Computed values

## MoMn2GeN (space group P4/mmm)
r²SCAN results
absorptive part ε2 of the interband dielectric function averaged from 800 to 2500 nm: 35

## ordered CaSn0.5Ge0.5 (space group P21/m)
r²SCAN results
absorptive part ε2 of the interband dielectric function averaged from 800 to 2500 nm: 4.9